Calculations on holes in Sr₂NbN₃ (C2/c, #15) with HSE06 + spin-orbit coupling yield a maximum PF/τ at 300 K of 11 ×10¹⁰ W/(m K² s) and a maximum PF/τ at 600 K of 19 ×10¹⁰ W/(m K² s).
Calculations on Ge₂SSe₃ (Cm, #8) with rev-vdW-DF2 yield a ΔHf of -0.22 eV/atom.
Calculations on P4/mmm TiAl(110) on P-4m2 AlGaAs2(001) [zincblende (100)] with r²SCAN+rVV10 (remark: this method failed a lab check: work of separation) yield a work of interfacial separation of 2.10 J m-2.
With DFT (r2SCAN), we obtain for the (21-30) surface of YMgCd (P-62m) a surface energy γ of 1.09 J m-2.